Calculated properties

RbGaSe₂ in #12 was studied in r²SCAN, where its net magnetic moment equals 0.00 μB per formula unit.
Within r²SCAN, Sc₄TaC₄I in #194 is found to have a net magnetic moment of 0.00 μB per formula unit.
NiV₃O₈ in #5 was studied in r2SCAN+U, where its net magnetic moment equals 0.00 μB per formula unit.
Mn₄Al₃Sn in #129 was studied in r²SCAN, where its net magnetic moment equals 0.00 μB per formula unit.
Within LDA, Mn5Au in Cmmm is found to have a net magnetic moment of 0.00 μB per formula unit.
Within r²SCAN, ZrCo₃Ge₂ in #12 is found to have a net magnetic moment of 0.00 μB per formula unit.
perovskite MnGeO₃ was studied in r²SCAN, where its net magnetic moment equals 0.00 μB per formula unit.
Be₂BO₂(BO₃) in #46 was studied in r²SCAN, where its net magnetic moment equals 0.00 μB per formula unit.